First-principles data

With r2SCAN, we obtain for Pd₂B in Pnnm a cell volume V of 76.14 Å³ and a number of atoms in the cell of 6.

With r2SCAN+rVV10, we obtain for C₁₄H₁₀Cl₂N₂ in P2₁/c a conventional cell volume (56 atoms) of 593.6 Å³ and a volume per atom of 10.60 Å³.

With SevenNet-0 (machine-learned potential), we obtain for CaMgAsCl in Pmm2 a unit cell volume of 101.0 Å³ and a number of formula units Z of 1.

With r2SCAN, we obtain for Ag₂SbGaSe₄ in Fmm2 a unit cell volume (Z = 4) of 844.8 Å³.

With PBEsol, we obtain for ScRhPtSn in I4̄m2 a volume of the conventional unit cell of 132.4 Å³ and a number of formula units Z of 2.

Calculations on terbium gallium garnet (Tb₃Ga₅O₁₂) with PBEsol yield a unit cell volume of 1863 Å³ and a number of atoms in the cell of 160.

With vdW-DF3-opt2, we obtain for Na₂(NH₃)₂Te in C2/m a unit cell volume (22 atoms) of 322.7 Å³.

Calculations on Ti₈CoIr in P2₁/m with r2SCAN yield a unit cell volume (20 atoms) of 313.5 Å³.

Calculations on BeBCN₃ in P6₃/m with HSE06 yield a volume of the unit cell of 136.0 Å³ and a number of formula units Z of 2.

With SevenNet-0+D3(BJ) (machine-learned potential), we obtain for β-TeO2 in Pbca a volume of the unit cell (Z = 8) of 353.8 Å³ and a volume per atom of 14.74 Å³.

With AM05, we obtain for TaNb₂Si₂ in P4/mbm a unit cell volume (10 atoms) of 155.3 Å³ and a volume per atom of 15.54 Å³.

Calculations on IrPb in P6₃/mmc with PBEsol yield a conventional cell volume (4 atoms) of 82.84 Å³.